## SrRu2O6 (P-31m)
PBEsol results
conventional cell volume (9 atoms): 121.2 Å³